compound  space group  theory  magnetization M [μB/atom]
hexagonal Nb3TiSe6  P6322  r²SCAN  0.10